DFT results

rhombohedral AuBa2O2Cl (R-3m, #166) was studied in AM05, where its unit cell volume (hexagonal axes) equals 461.8 Å³, its number of formula units Z equals 3 and its volume per atom equals 25.66 Å³.
Within PET-OMat-S (machine-learned potential), Ge5S2Se2Te (R3m) is found to have a unit cell volume (hexagonal axes) of 709.4 Å³ and a number of formula units Z of 3.
rhombohedral Al2Ga5SbAs6 (R3m, #160) was studied in GFN1-xTB (tight binding), where its unit cell volume (hexagonal axes, Z = 3) equals 1010 Å³.
Within vdW-DF-cx, orthorhombic ZrLu2S5 (Pnma, #62) is found to have a unit cell volume (32 atoms) of 612.2 Å³ and a volume per atom of 19.13 Å³.